DFT (PBEsol) gives triclinic GaAl3In4P4As4 (space group P1) a cell volume of 384.0 Å³, a number of formula units Z of 1 and a volume per atom of 24.00 Å³.

PET-OMat-S (machine-learned potential) gives NiAs-type AlP (space group P63/mmc) a cell volume of 64.67 Å³ and a number of formula units Z of 2.

r2SCAN+rVV10 gives monoclinic NiTaCs2Te4 (space group C2/c) a cell volume of 1226 Å³ and a number of formula units Z of 4.

r2SCAN meta-GGA gives orthorhombic Au3RhNb12 (space group Pmmm) a cell volume (Z = 1) of 281.3 Å³.

optB88-vdW predicts that 1T-tantalum diselenide has a cell volume of 68.32 Å³, a number of formula units Z of 1 and a volume per atom of 22.77 Å³.

HSE06 hybrid DFT gives In4Al2NSbAs4 (space group Pm) a cell volume of 299.8 Å³ and a number of formula units Z of 1.

r2SCAN meta-GGA predicts that cubic Fe17Tc12 (space group I-43m) has a cell volume (58 atoms) of 780.1 Å³.

r2SCAN meta-GGA gives monoclinic gallium(III) sulfide a cell volume (Z = 4) of 439.8 Å³.

r2SCAN meta-GGA gives monoclinic Al2BaC2 (space group P21/m) a cell volume of 163.4 Å³, a number of atoms in the cell of 10 and a volume per atom of 16.34 Å³.

AM05 gives trigonal Al4YBN6 (space group P3m1) a cell volume of 129.3 Å³ and a number of formula units Z of 1.

DFT (PBE) gives tetragonal NiCoFe2 (space group P4/mmm) a cell volume of 46.14 Å³ and a number of formula units Z of 1.

PET-MAD-S 1.6 (machine-learned potential) predicts that tetragonal CuAg2SbTe4 (space group I-4) has a cell volume of 504.3 Å³, a number of formula units Z of 2 and a volume per atom of 31.52 Å³.